r2SCAN+rVV10 run on SrCaSn2Te4 (space group P2/m, monoclinic) finished: constant-volume heat capacity (Cv, 50 K) = 116.8 J/(mol K), constant-volume heat capacity (Cv, 100 K) = 170.4 J/(mol K), constant-volume heat capacity (Cv, 200 K) = 191.2 J/(mol K), constant-volume heat capacity (Cv, 298 K) = 196.0 J/(mol K), constant-volume heat capacity (Cv, 600 K) = 198.4 J/(mol K), constant-volume heat capacity (Cv, 1000 K) = 199.2 J/(mol K)
r2SCAN+rVV10 run on MnThTe3 (space group Cmcm, orthorhombic) finished: constant-volume heat capacity (Cv, 50 K) = 65.5 J/(mol K), constant-volume heat capacity (Cv, 100 K) = 102.5 J/(mol K), constant-volume heat capacity (Cv, 200 K) = 118.5 J/(mol K), constant-volume heat capacity (Cv, 298 K) = 122.0 J/(mol K), constant-volume heat capacity (Cv, 600 K) = 124.0 J/(mol K), constant-volume heat capacity (Cv, 1000 K) = 124.5 J/(mol K)
r2SCAN+U run on Ba3CaMo2O9 (space group C2, monoclinic) finished: constant-volume heat capacity (Cv, 50 K) = 74 J/(mol K), constant-volume heat capacity (Cv, 100 K) = 159 J/(mol K), constant-volume heat capacity (Cv, 200 K) = 260 J/(mol K), constant-volume heat capacity (Cv, 298 K) = 306 J/(mol K), constant-volume heat capacity (Cv, 600 K) = 352 J/(mol K), constant-volume heat capacity (Cv, 1000 K) = 366 J/(mol K)
r²SCAN run on Ba(PF6)F (space group P-1, triclinic) finished: constant-volume heat capacity (Cv, 50 K) = 50.4 J/(mol K), constant-volume heat capacity (Cv, 100 K) = 84.6 J/(mol K), constant-volume heat capacity (Cv, 200 K) = 135.0 J/(mol K), constant-volume heat capacity (Cv, 298 K) = 167.4 J/(mol K), constant-volume heat capacity (Cv, 600 K) = 206.1 J/(mol K), constant-volume heat capacity (Cv, 1000 K) = 216.9 J/(mol K)
r2SCAN+U run on Mn2(PO4)Cl (space group Pna21) finished: constant-volume heat capacity (Cv, 50 K) = 31.2 J/(mol K), constant-volume heat capacity (Cv, 100 K) = 76.0 J/(mol K), constant-volume heat capacity (Cv, 200 K) = 122.4 J/(mol K), constant-volume heat capacity (Cv, 298 K) = 147.2 J/(mol K), constant-volume heat capacity (Cv, 600 K) = 179.2 J/(mol K), constant-volume heat capacity (Cv, 1000 K) = 191.2 J/(mol K)
r2SCAN+U run on La7Mo7O30 (space group R-3, rhombohedral) finished: constant-volume heat capacity (Cv, 50 K) = 154 J/(mol K), constant-volume heat capacity (Cv, 100 K) = 383 J/(mol K), constant-volume heat capacity (Cv, 200 K) = 686 J/(mol K), constant-volume heat capacity (Cv, 298 K) = 845 J/(mol K), constant-volume heat capacity (Cv, 600 K) = 1016 J/(mol K), constant-volume heat capacity (Cv, 1000 K) = 1065 J/(mol K)
r²SCAN run on Nd4O4Se3 (space group Amm2) finished: constant-volume heat capacity (Cv, 50 K) = 70 J/(mol K), constant-volume heat capacity (Cv, 100 K) = 143 J/(mol K), constant-volume heat capacity (Cv, 200 K) = 213 J/(mol K), constant-volume heat capacity (Cv, 298 K) = 241 J/(mol K), constant-volume heat capacity (Cv, 600 K) = 265 J/(mol K), constant-volume heat capacity (Cv, 1000 K) = 271 J/(mol K)
r²SCAN run on CaAgVO4 (space group Pnma, orthorhombic) finished: constant-volume heat capacity (Cv, 50 K) = 34.3 J/(mol K), constant-volume heat capacity (Cv, 100 K) = 72.1 J/(mol K), constant-volume heat capacity (Cv, 200 K) = 115.5 J/(mol K), constant-volume heat capacity (Cv, 298 K) = 137.2 J/(mol K), constant-volume heat capacity (Cv, 600 K) = 161.7 J/(mol K), constant-volume heat capacity (Cv, 1000 K) = 169.4 J/(mol K)
r2SCAN+U run on Sr2MnHfO6 (space group C2/m) finished: constant-volume heat capacity (Cv, 50 K) = 35 J/(mol K), constant-volume heat capacity (Cv, 100 K) = 92 J/(mol K), constant-volume heat capacity (Cv, 200 K) = 163 J/(mol K), constant-volume heat capacity (Cv, 298 K) = 198 J/(mol K), constant-volume heat capacity (Cv, 600 K) = 233 J/(mol K), constant-volume heat capacity (Cv, 1000 K) = 243 J/(mol K)
r²SCAN run on IrAsSe (space group Pca21) finished: constant-volume heat capacity (Cv, 50 K) = 12.9 J/(mol K), constant-volume heat capacity (Cv, 100 K) = 39.6 J/(mol K), constant-volume heat capacity (Cv, 200 K) = 62.4 J/(mol K), constant-volume heat capacity (Cv, 298 K) = 68.7 J/(mol K), constant-volume heat capacity (Cv, 600 K) = 73.2 J/(mol K), constant-volume heat capacity (Cv, 1000 K) = 74.4 J/(mol K)
r²SCAN run on AuVS2 (space group P6_3/mmc, hexagonal) finished: constant-volume heat capacity (Cv, 50 K) = 22.4 J/(mol K), constant-volume heat capacity (Cv, 100 K) = 43.6 J/(mol K), constant-volume heat capacity (Cv, 200 K) = 73.6 J/(mol K), constant-volume heat capacity (Cv, 298 K) = 85.6 J/(mol K), constant-volume heat capacity (Cv, 600 K) = 96.0 J/(mol K), constant-volume heat capacity (Cv, 1000 K) = 98.4 J/(mol K)
r²SCAN run on cadmium selenite (CdSeO3) (space group Pnma, orthorhombic) finished: constant-volume heat capacity (Cv, 50 K) = 23.5 J/(mol K), constant-volume heat capacity (Cv, 100 K) = 51.5 J/(mol K), constant-volume heat capacity (Cv, 200 K) = 82.0 J/(mol K), constant-volume heat capacity (Cv, 298 K) = 98.5 J/(mol K), constant-volume heat capacity (Cv, 600 K) = 116.0 J/(mol K), constant-volume heat capacity (Cv, 1000 K) = 121.5 J/(mol K)
r2SCAN+rVV10 run on Na3ScBr6 (space group P-31c) finished: constant-volume heat capacity (Cv, 50 K) = 114 J/(mol K), constant-volume heat capacity (Cv, 100 K) = 189 J/(mol K), constant-volume heat capacity (Cv, 200 K) = 231 J/(mol K), constant-volume heat capacity (Cv, 298 K) = 241 J/(mol K), constant-volume heat capacity (Cv, 600 K) = 247 J/(mol K), constant-volume heat capacity (Cv, 1000 K) = 249 J/(mol K)
r²SCAN run on SrSbO2F (space group P21/m) finished: constant-volume heat capacity (Cv, 50 K) = 26.5 J/(mol K), constant-volume heat capacity (Cv, 100 K) = 58.0 J/(mol K), constant-volume heat capacity (Cv, 200 K) = 91.0 J/(mol K), constant-volume heat capacity (Cv, 298 K) = 105.5 J/(mol K), constant-volume heat capacity (Cv, 600 K) = 119.0 J/(mol K), constant-volume heat capacity (Cv, 1000 K) = 122.5 J/(mol K)
r²SCAN run on Li2EuSiO4 (space group P3_121, trigonal) finished: constant-volume heat capacity (Cv, 50 K) = 18.4 J/(mol K), constant-volume heat capacity (Cv, 100 K) = 51.2 J/(mol K), constant-volume heat capacity (Cv, 200 K) = 107.2 J/(mol K), constant-volume heat capacity (Cv, 298 K) = 140.0 J/(mol K), constant-volume heat capacity (Cv, 600 K) = 179.2 J/(mol K), constant-volume heat capacity (Cv, 1000 K) = 192.0 J/(mol K)
r²SCAN run on Y3MnAlS7 (space group P6_3, hexagonal) finished: constant-volume heat capacity (Cv, 50 K) = 61 J/(mol K), constant-volume heat capacity (Cv, 100 K) = 156 J/(mol K), constant-volume heat capacity (Cv, 200 K) = 242 J/(mol K), constant-volume heat capacity (Cv, 298 K) = 270 J/(mol K), constant-volume heat capacity (Cv, 600 K) = 292 J/(mol K), constant-volume heat capacity (Cv, 1000 K) = 296 J/(mol K)
r²SCAN run on MgGeTeO6 (space group P-31c, trigonal) finished: constant-volume heat capacity (Cv, 50 K) = 13.5 J/(mol K), constant-volume heat capacity (Cv, 100 K) = 48.6 J/(mol K), constant-volume heat capacity (Cv, 200 K) = 115.2 J/(mol K), constant-volume heat capacity (Cv, 298 K) = 156.6 J/(mol K), constant-volume heat capacity (Cv, 600 K) = 202.5 J/(mol K), constant-volume heat capacity (Cv, 1000 K) = 216.0 J/(mol K)
r²SCAN run on zircon-type yttrium orthovanadate (YVO4) finished: constant-volume heat capacity (Cv, 50 K) = 15.0 J/(mol K), constant-volume heat capacity (Cv, 100 K) = 48.6 J/(mol K), constant-volume heat capacity (Cv, 200 K) = 90.0 J/(mol K), constant-volume heat capacity (Cv, 298 K) = 110.4 J/(mol K), constant-volume heat capacity (Cv, 600 K) = 135.6 J/(mol K), constant-volume heat capacity (Cv, 1000 K) = 144.0 J/(mol K); vs expt.: heat capacity 104 J/(mol K) (single crystal, 300 K)
r2SCAN+rVV10 run on copper antimony ditelluride (CuSbTe2) (space group Pnma, orthorhombic) finished: constant-volume heat capacity (Cv, 50 K) = 50.0 J/(mol K), constant-volume heat capacity (Cv, 100 K) = 79.6 J/(mol K), constant-volume heat capacity (Cv, 200 K) = 93.6 J/(mol K), constant-volume heat capacity (Cv, 298 K) = 96.8 J/(mol K), constant-volume heat capacity (Cv, 600 K) = 99.2 J/(mol K), constant-volume heat capacity (Cv, 1000 K) = 99.6 J/(mol K)
r²SCAN run on BaTiTeO6 (space group P-31c, trigonal) finished: constant-volume heat capacity (Cv, 50 K) = 34.2 J/(mol K), constant-volume heat capacity (Cv, 100 K) = 72.0 J/(mol K), constant-volume heat capacity (Cv, 200 K) = 131.4 J/(mol K), constant-volume heat capacity (Cv, 298 K) = 167.4 J/(mol K), constant-volume heat capacity (Cv, 600 K) = 206.1 J/(mol K), constant-volume heat capacity (Cv, 1000 K) = 217.8 J/(mol K)
r²SCAN run on HfTiN2 (space group I4_1/amd, tetragonal) finished: constant-volume heat capacity (Cv, 50 K) = 10.8 J/(mol K), constant-volume heat capacity (Cv, 100 K) = 32.4 J/(mol K), constant-volume heat capacity (Cv, 200 K) = 61.2 J/(mol K), constant-volume heat capacity (Cv, 298 K) = 77.2 J/(mol K), constant-volume heat capacity (Cv, 600 K) = 92.8 J/(mol K), constant-volume heat capacity (Cv, 1000 K) = 97.2 J/(mol K)
r²SCAN run on Pb2Hg4O(NO3)6 (space group Fd-3m, cubic) finished: constant-volume heat capacity (Cv, 50 K) = 232 J/(mol K), constant-volume heat capacity (Cv, 100 K) = 363 J/(mol K), constant-volume heat capacity (Cv, 200 K) = 453 J/(mol K), constant-volume heat capacity (Cv, 298 K) = 521 J/(mol K), constant-volume heat capacity (Cv, 600 K) = 657 J/(mol K), constant-volume heat capacity (Cv, 1000 K) = 722 J/(mol K)
r²SCAN run on beta-OsP4 (space group P-1) finished: constant-volume heat capacity (Cv, 50 K) = 10.0 J/(mol K), constant-volume heat capacity (Cv, 100 K) = 36.5 J/(mol K), constant-volume heat capacity (Cv, 200 K) = 80.0 J/(mol K), constant-volume heat capacity (Cv, 298 K) = 100.0 J/(mol K), constant-volume heat capacity (Cv, 600 K) = 117.5 J/(mol K), constant-volume heat capacity (Cv, 1000 K) = 122.0 J/(mol K)
r²SCAN run on Cd3BeS4 (space group P-43m, cubic) finished: constant-volume heat capacity (Cv, 50 K) = 55.2 J/(mol K), constant-volume heat capacity (Cv, 100 K) = 102.4 J/(mol K), constant-volume heat capacity (Cv, 200 K) = 157.6 J/(mol K), constant-volume heat capacity (Cv, 298 K) = 177.6 J/(mol K), constant-volume heat capacity (Cv, 600 K) = 193.6 J/(mol K), constant-volume heat capacity (Cv, 1000 K) = 197.6 J/(mol K)
r2SCAN+U run on Ba3Mn2ZrO9 (space group P6_3/mmc, hexagonal) finished: constant-volume heat capacity (Cv, 50 K) = 51 J/(mol K), constant-volume heat capacity (Cv, 100 K) = 130 J/(mol K), constant-volume heat capacity (Cv, 200 K) = 242 J/(mol K), constant-volume heat capacity (Cv, 298 K) = 297 J/(mol K), constant-volume heat capacity (Cv, 600 K) = 351 J/(mol K), constant-volume heat capacity (Cv, 1000 K) = 366 J/(mol K)
r²SCAN run on MgTiRhGa (space group F-43m, cubic) finished: constant-volume heat capacity (Cv, 50 K) = 20.4 J/(mol K), constant-volume heat capacity (Cv, 100 K) = 53.2 J/(mol K), constant-volume heat capacity (Cv, 200 K) = 81.6 J/(mol K), constant-volume heat capacity (Cv, 298 K) = 90.8 J/(mol K), constant-volume heat capacity (Cv, 600 K) = 97.2 J/(mol K), constant-volume heat capacity (Cv, 1000 K) = 98.8 J/(mol K)
r²SCAN run on Y2ZrS5 (space group Pnma) finished: constant-volume heat capacity (Cv, 50 K) = 36.8 J/(mol K), constant-volume heat capacity (Cv, 100 K) = 102.4 J/(mol K), constant-volume heat capacity (Cv, 200 K) = 163.2 J/(mol K), constant-volume heat capacity (Cv, 298 K) = 181.6 J/(mol K), constant-volume heat capacity (Cv, 600 K) = 194.4 J/(mol K), constant-volume heat capacity (Cv, 1000 K) = 197.6 J/(mol K)
r²SCAN run on Ge2ON2 (space group Imm2) finished: constant-volume heat capacity (Cv, 50 K) = 9.5 J/(mol K), constant-volume heat capacity (Cv, 100 K) = 31.5 J/(mol K), constant-volume heat capacity (Cv, 200 K) = 63.5 J/(mol K), constant-volume heat capacity (Cv, 298 K) = 83.0 J/(mol K), constant-volume heat capacity (Cv, 600 K) = 110.0 J/(mol K), constant-volume heat capacity (Cv, 1000 K) = 119.0 J/(mol K)
r2SCAN+rVV10 run on C9H14AgN5S3 (space group P6_3/m, hexagonal) finished: constant-volume heat capacity (Cv, 50 K) = 99 J/(mol K), constant-volume heat capacity (Cv, 100 K) = 173 J/(mol K), constant-volume heat capacity (Cv, 200 K) = 253 J/(mol K), constant-volume heat capacity (Cv, 298 K) = 323 J/(mol K), constant-volume heat capacity (Cv, 600 K) = 496 J/(mol K), constant-volume heat capacity (Cv, 1000 K) = 618 J/(mol K)
r²SCAN run on BaSrZn2O2Te2 (space group P3m1) finished: constant-volume heat capacity (Cv, 50 K) = 72.0 J/(mol K), constant-volume heat capacity (Cv, 100 K) = 128.8 J/(mol K), constant-volume heat capacity (Cv, 200 K) = 169.6 J/(mol K), constant-volume heat capacity (Cv, 298 K) = 184.0 J/(mol K), constant-volume heat capacity (Cv, 600 K) = 195.2 J/(mol K), constant-volume heat capacity (Cv, 1000 K) = 197.6 J/(mol K)
r2SCAN+U run on MgNiFe4O8 (space group C2/m, monoclinic) finished: constant-volume heat capacity (Cv, 50 K) = 20 J/(mol K), constant-volume heat capacity (Cv, 100 K) = 85 J/(mol K), constant-volume heat capacity (Cv, 200 K) = 203 J/(mol K), constant-volume heat capacity (Cv, 298 K) = 265 J/(mol K), constant-volume heat capacity (Cv, 600 K) = 323 J/(mol K), constant-volume heat capacity (Cv, 1000 K) = 340 J/(mol K)
r²SCAN run on Ta5W3 (space group P4/mmm, tetragonal) finished: constant-volume heat capacity (Cv, 50 K) = 63.2 J/(mol K), constant-volume heat capacity (Cv, 100 K) = 141.6 J/(mol K), constant-volume heat capacity (Cv, 200 K) = 182.4 J/(mol K), constant-volume heat capacity (Cv, 298 K) = 191.2 J/(mol K), constant-volume heat capacity (Cv, 600 K) = 197.6 J/(mol K), constant-volume heat capacity (Cv, 1000 K) = 199.2 J/(mol K)